Calculated properties

Formula  Symmetry  Functional  Band gap of the bands used, in HSE06 with spin-orbit coupling [eV]
magnesium zirconate (MgZrO$_3$)  R3c, no. 161  r2SCAN's bands fitted to HSE06's (with spin-orbit coupling)  6.44